{"compound": "Cd2Ni3Si", "space_group": "R-3m", "method": "PET-OMat-S (machine-learned potential)", "lowest optical phonon at the zone centre (negative if imaginary) [cm⁻¹]": 98.62}
{"compound": "AlMnPtRu", "space_group": "F-43m", "method": "r²SCAN", "largest spin moment within a sphere [μB]": 3.81}
{"compound": "Br4KOV", "space_group": "C2", "method": "r2SCAN+rVV10", "field gradient Vzz (K) [×10²¹ V/m²]": -0.29, "field gradient's asymmetry (K)": 0.63, "quadrupole coupling size (K) [MHz]": 0.428, "highest NQR line (K) [MHz]": 0.228, "field gradient Vzz (V) [×10²¹ V/m²]": -3.65, "field gradient's asymmetry (V)": 0.41}
{"compound": "CoCu", "space_group": "P-3m1", "system": "(0001) slab", "method": "r²SCAN", "surface energy [J/m²]": 1.6}
{"compound": "AsIn7P3Sb3", "space_group": "R3m", "method": "GGA-PBEsol", "formation energy [eV per atom]": -0.1}
{"compound": "thiourea phase V (CH4N2S)", "method": "r2SCAN+rVV10", "nearest neighbours (H–N) [Å]": 1.01, "nearest neighbours (C–N) [Å]": 1.33, "nearest neighbours (C–S) [Å]": 1.71}
{"compound": "Ca3P3Pt2", "space_group": "Cmcm", "method": "r²SCAN", "states at the Fermi level [per eV per atom]": 0.25}
{"compound": "C2Hf3ScSe2", "space_group": "P3m1", "method": "r²SCAN", "shear modulus [GPa]": 116, "Young's modulus [GPa]": 280, "Poisson ratio": 0.20, "density [g/cm³]": 9.92, "hydrostatic bulk modulus [GPa]": 156, "universal anisotropy index": 0.01}
{"compound": "HfNTiZr2", "space_group": "P4/mmm", "method": "r²SCAN", "field gradient Vzz (Hf) [×10²¹ V/m²]": 8.97, "field gradient's asymmetry (Hf)": 0.00, "quadrupole coupling size (Hf) [MHz]": 731, "highest NQR line (Hf) [MHz]": 157, "field gradient Vzz (Zr) [×10²¹ V/m²]": -12.3, "field gradient's asymmetry (Zr)": 0.22}
{"compound": "Ir2Mg", "space_group": "P6_3/mmc", "method": "r²SCAN", "superconducting temperature at other mu star (0.10) [K]": 3.6, "superconducting temperature at other mu star (0.16) [K]": 1.7}
{"compound": "GeO3Sr", "space_group": "P2_1/c", "method": "r²SCAN", "bulk over shear modulus": 1.97, "longitudinal sound speed [km/s]": 4.47, "transverse sound speed [km/s]": 2.46, "mean sound speed [km/s]": 2.74, "Debye temperature [K]": 326, "minimum lattice thermal conductivity [W/(m K)]": 0.83}
{"compound": "AuGeSm", "space_group": "Cmc2_1", "system": "-2% biaxial strain in the (0001) plane", "method": "GGA-PBEsol", "density of states within about 0.4 eV of the Fermi level [states/eV per atom]": 2.587, "largest spin moment on one atom [μB]": 5.536, "energy relative to the unstrained cell [meV/atom]": 8.535, "mean in-plane stress, positive in tension [GPa]": -3.048}